BaCaPd2 (R-3m)
functional: r²SCAN
R(450 nm): 43 %
R(550 nm): 44 %
R(633 nm): 50 %
R(650 nm): 53 %